With HSE06 hybrid DFT, we obtain for (NH4)3KSn4F12 (space group R3) a calculated energy gap of 4.86 eV.